{"formula": "ScPd5P", "sg": "P4/mmm", "xc": "PBEsol+DMFT", "γ_el [mJ/(mol K²)]": 4.767}
{"formula": "La2Rh2CuGe3", "sg": "Amm2", "xc": "r2SCAN meta-GGA", "energy above hull (E_hull) [meV atom⁻¹]": 0.0, "cohesive energy of the solid [eV/atom]": 5.17, "density of states at the Fermi level [per eV per atom]": 0.56, "unrenormalized Sommerfeld coefficient γ_0 [mJ/(mol K²)]": 10.64, "crystallographic density D_x [g/cm3]": 8.04}
{"formula": "IrCo", "sg": "P-6m2", "xc": "PBEsol+DMFT", "γ_el [mJ/(mol K²)]": 20.22}
{"formula": "WMn8Ru3", "sg": "P3m1", "xc": "r2SCAN meta-GGA", "energy above hull (E_hull) [meV atom⁻¹]": 227, "cohesive energy of the solid [eV/atom]": 4.30, "density of states at the Fermi level [per eV per atom]": 0.79, "unrenormalized Sommerfeld coefficient γ_0 [mJ/(mol K²)]": 22.2, "crystallographic density D_x [g/cm3]": 10, "ΔH_f (incl. SOC) [eV/atom]": 0.089}
{"formula": "PdNi2In", "sg": "P4/mmm", "case": "(001) in-plane biaxial strain of +2%", "xc": "PBEsol+DMFT", "γ_el [mJ/(mol K²)]": 28.684}
{"formula": "HoTiGe", "sg": "P4/nmm", "xc": "r2SCAN meta-GGA", "energy above hull (E_hull) [meV atom⁻¹]": 0.0, "density of states at the Fermi level [per eV per atom]": 0.38, "unrenormalized Sommerfeld coefficient γ_0 [mJ/(mol K²)]": 2.67, "crystallographic density D_x [g/cm3]": 7.63, "total mag. moment w/o 4f contribution [μB per formula unit]": 0.49}
{"formula": "G-phase Sc6Ni7Al16", "xc": "r2SCAN meta-GGA", "vib. entropy (50 K) [J/(mol K)]": 32, "vib. entropy (100 K) [J/(mol K)]": 165, "vib. entropy (200 K) [J/(mol K)]": 476, "vib. entropy (298 K) [J/(mol K)]": 716, "vib. entropy (600 K) [J/(mol K)]": 1192, "vib. entropy (1000 K) [J/(mol K)]": 1554}
{"formula": "Mn2CoIn", "sg": "Imm2", "xc": "r2SCAN meta-GGA", "energy above hull (E_hull) [meV atom⁻¹]": 124, "cohesive energy of the solid [eV/atom]": 3.44, "density of states at the Fermi level [per eV per atom]": 0.35, "unrenormalized Sommerfeld coefficient γ_0 [mJ/(mol K²)]": 3.32, "crystallographic density D_x [g/cm3]": 7.78}